Computed values

gamma′-TiCo3, biaxial ε∥ = +2.4%, (110) plane
functional: PBEsol
lowest q = 0 optical phonon frequency ν_opt (minus sign if imaginary): 164.7 1/cm

AuAl (P213)
functional: HSE12s+SOC
lowest q = 0 optical phonon frequency ν_opt (minus sign if imaginary): 40.53 1/cm